Computed values

When RbTiI3 (C2/m) is calculated with DFT-HSE06, the calculated E_g (direct) is 2.48 eV and the calculated band gap with SOC is 2.41 eV.